Calculated properties

compound  symmetry  method  electrons per atom (filled shells, Ge 4s)  band centre from the Fermi level (filled shells, Ge 4s) [eV]  electrons per atom (filled shells, Ge 4p)  band centre from the Fermi level (filled shells, Ge 4p) [eV]  electrons per atom (filled shells, N 2p)  band centre from the Fermi level (filled shells, N 2p) [eV]
Ca2SrGeN  P4/mmm, tetragonal  r2SCAN  1.8  -7.13  4.0  -0.71  4.9  -1.22